{"formula": "rhodium silicide (Rh2Si)", "sg": "#62", "xc": "r²SCAN+rVV10", "cell volume V (12 atoms) [Å³]": 156.2}
{"formula": "calcium tungsten oxide (CaWO4)", "sg": "#166", "xc": "r²SCAN", "unit cell volume (hexagonal axes) [Å³]": 203.1, "number of formula units Z": 3, "volume per atom [Å³]": 11.29}
{"formula": "ruthenium iridium germanide (RuIrGe2)", "sg": "#26", "xc": "DFT-LDA", "unit cell volume (Z = 2) [Å³]": 115.1}
{"formula": "HfNbGe4", "sg": "F222", "xc": "GGA-PBE", "cell volume V (Z = 4) [Å³]": 412.0}